Calculations on La3AlO in Pm-3m with MACE-MPA-0 (machine-learned potential) yield a lowest ω_opt(Γ) (< 0 if imaginary) of 55.29 cm^-1.